We ran r²SCAN+rVV10 on Cs₂AcScTe₄ in No. 10 and found that its electron band mass is 0.69 m_e.
When NaCa₂GaO₄ in No. 121 is calculated with HSE06, the electron band mass is 0.40 m_e.
We ran r2SCAN on Sc₂InPuO₈ in No. 65 and found that its electron band mass is 13.00 m_e.
When FrK₂Au₃Bi₂ in No. 166 is calculated with r²SCAN+rVV10, the electron band mass is 0.21 m_e.
We ran PBEsol on Ga2Al3BAs6 in Cm (-1.2% biaxial strain in the (010) plane) and found that its electron band mass is 0.27 m_e.
We ran r2SCAN on PrP₃O₉·3H₂O in No. 174 and found that its electron band mass is 0.54 m_e.
When W₃MoO₁₂ in No. 47 (-0.8% biaxial strain in the (010) plane) is calculated with r²SCAN+rVV10 (remark: doubtful), the electron band mass is 0.24 m_e.
We ran r2SCAN on ZnCdInPN₄ in No. 7 and found that its electron band mass is 0.23 m_e.
We ran r²SCAN+rVV10 on SrLaAgS₃ in No. 12 and found that its electron band mass is 0.49 m_e.
When KCa₄(BO₃)₃ in No. 40 is calculated with r2SCAN, the electron band mass is 0.57 m_e.
When Na₃U₂VS₆ in No. 12 is calculated with r2SCAN, the electron band mass is 24.00 m_e.
When Li2HgSiSe3Te in Cm is calculated with rMS-RPBEl, the electron band mass is 0.18 m_e.
We ran r²SCAN+rVV10 on C₁₀H₆BrN₃S in No. 2 and found that its electron band mass is 4.60 m_e.
When Cs₃KCl₄ in No. 65 is calculated with r²SCAN+rVV10, the electron band mass is 0.44 m_e.
We ran r2SCAN on KNaRe2O8 in C2/m and found that its electron band mass is 5.70 m_e.
We ran r2SCAN on KBePO4 in Pna21 and found that its electron band mass is 0.56 m_e.